DFT results

r²SCAN run on monoclinic sodium zinc orthosilicate [Pc] finished: refractive index n_b (E ∥ b) = 1.632
GLLB-SC run on cubic perovskite calcium tin oxide [Pm-3m] finished: calculated bandgap = 4.10 eV; vs observed: CaSnO3 (perovskite, Pnma): optical gap 4.44 eV
r2SCAN+rVV10 run on PdSe2/HfSe2 bilayer finished: interface binding energy = 14.2 meV Å⁻², vertical distance between the layers = 3.30 Å, interface dipole (ID) = -0.0321 eV
Boltzmann equation in PET-OMat, on a structure that the potential relaxed and DFT didn't run on hexagonal Mn2Mo3O8 [P6_3mc], temperature: 300 finished: ratio of coherences' conductivity κ_C to total lattice thermal conductivity at 300 K (Boltzmann equation, machine-learned force field) = 5.71 %, Γ_4ph/Γ_total of heat-carrying modes (300 K, BTE, ML potential) = 4.8 %, MFP below which phonons contribute 50% of κ_lat at 300 K (ML potential, BTE) = 40.3 nm, lattice thermal conductivity κ_a at 300 K (Boltzmann transport, ML potential) = 7.63 W/(m K), κ_lat along the b axis at 300 K from the phonon Boltzmann equation with a machine-learned potential = 7.63 W/(m K), lattice thermal conductivity along the c axis at 300 K (BTE, MLIP) = 3.74 W/(m K)
r2SCAN+rVV10 with HSE06 band edges run on orthorhombic ScInS3 [Cmc2_1], vanadium dopant on a scandium site finished: spectral width of the emission at T = 300 K (h⁺ capture, initial q = -1) = 0.30 eV
r2SCAN+rVV10 run on monoclinic Ga2HfBr4Cl2 [C2/m] finished: conduction-band effective mass = 1.10 m_0
r²SCAN run on monoclinic AuAsO2 [P2_1/m], -1.6% biaxial strain in the (001) plane (remark: doubtful: this method may have relaxed the cell to another structure than the given one) finished: lowest Γ-point phonon frequency excluding acoustic modes (imaginary reported as negative) = 63.27 1/cm, ε_∞ (isotropic average) = 6.328
r2SCAN+rVV10 run on tetragonal NaBiSn2Te4 [P4/mmm], (110)-oriented surface finished: surface energy σ = 0.38 J/m²
r2SCAN+rVV10 run on triclinic In2SnSe5 [P1] finished: average Bader volume per In atom = 21.5 Å3, average Bader volume per Sn atom = 22.3 Å3, average Bader volume per Se atom = 37.1 Å3
r2SCAN+rVV10 run on monoclinic BaScTe3 [C2/m] finished: Te 5p orbital occupancy per atom = 4.8, barycentre of the filled part of the Te 5p band referenced to the valence band edge E_v = -1.86 eV
r2SCAN shifted to the HSE06 gap run on orthorhombic Rb4PbO3 [Pbca] finished: absorption threshold for vertical transitions at α = 1 μm⁻¹ = 3.31 eV, calculated blueshift of the absorption onset from the bandgap = 0.14 eV, absorption threshold for vertical transitions at α = 10 μm⁻¹ = 3.47 eV, direct-transition absorption coefficient α(589 nm) = 0.00 per μm, ideal solar cell efficiency η (thickness L = 0.5 μm, direct absorption) = 2.2 %
r²SCAN run on orthorhombic Yb2Au [Pnma] finished: elastic tensor component C44 = 19.6 GPa, elastic tensor component C55 = 13.7 GPa, elastic tensor component C66 = 26.6 GPa